compound	space group	method	remark	result
AgScSi	P-62m	rev-vdW-DF2	-	volume of the conventional unit cell (9 atoms) 159.9 Å³; volume per atom 17.77 Å³
CdZnS2	Cm	HSEsol	-	volume of the conventional unit cell 348.4 Å³; number of atoms in the cell 16
hcp Ni	P63/mmc	DFT-PBEsol	-	volume of the conventional unit cell (2 atoms) 20.90 Å³
NiAs-type NiTe	-	r2SCAN+rVV10	-	volume of the conventional unit cell (Z = 2) 72.60 Å³
AuBr2Cs	P4/nmm	DFT-PBEsol	doubtful	volume of the conventional unit cell 269.4 Å³; number of formula units Z 2
AlGaN2	P4/mmm	DFT-r2SCAN	-	volume of the conventional unit cell 35.34 Å³; number of formula units Z 1
chalcopyrite CuGaSe2	-	DFT (LDA)	-	volume of the conventional unit cell 332.5 Å³; number of atoms in the cell 16
AsPtSr	P63/mmc	DFT-r2SCAN	-	volume of the conventional unit cell 142.0 Å³; number of formula units Z 2; volume per atom 23.67 Å³
As2In3P	C2221	rev-vdW-DF2	-	volume of the conventional unit cell 685.6 Å³; number of atoms in the cell 24
cubic SrHfO3	Pm-3m	DFT-PBEsol	-	volume of the conventional unit cell 68.57 Å³; number of formula units Z 1
Rb2ScSe4Y	P2/m	SevenNet-0 (machine-learned potential)	-	volume of the conventional unit cell 238.8 Å³; number of formula units Z 1
Au2LaLi2	I4/mmm	DFT-HSE06	-	volume of the conventional unit cell 214.4 Å³; number of formula units Z 2; volume per atom 21.44 Å³
S8Sc3Y	P1	optPBE-vdW	-	volume of the conventional unit cell (12 atoms) 249.7 Å³
RhScSe	F-43m	MS2	-	volume of the conventional unit cell (12 atoms) 221.3 Å³
CrK3MnO8	R3m	r2SCAN+rVV10	-	volume of the conventional unit cell (hexagonal axes) 587.3 Å³; number of atoms in the cell 39
BiSbSr2Zn	Cmc21	r2SCAN+rVV10	-	volume of the conventional unit cell 652.6 Å³; number of formula units Z 4
Al5As6Ga	P-4m2	PET-OMAD-S+D3(BJ) (machine-learned potential)	-	volume of the conventional unit cell 266.6 Å³; number of atoms in the cell 12
α-NaFeO2-type HfN2Sr	-	DFT-PBEsol	-	volume of the conventional unit cell (hexagonal axes) 168.4 Å³; number of formula units Z 3; volume per atom 14.04 Å³
Ga3InO6	R3	GFN1-xTB (tight binding)	-	volume of the conventional unit cell (hexagonal axes) 331.9 Å³; number of atoms in the cell 30
In2Al5GaN2As6	Cm	DFT-PBE	-	volume of the conventional unit cell (32 atoms) 678.9 Å³
MgO8V3	C2/m	DFT-PBEsol	-	volume of the conventional unit cell 284.5 Å³; number of atoms in the cell 24; volume per atom 11.85 Å³
face-centered cubic Mo	-	MEAM (force field)	-	volume of the conventional unit cell (4 atoms) 62.87 Å³
ScSi	Pnma	DFT-r2SCAN	-	volume of the conventional unit cell (Z = 4) 144.4 Å³
In4Al3P5Bi2	R3m	DFT-r2SCAN	-	volume of the conventional unit cell (hexagonal axes, 42 atoms) 903.5 Å³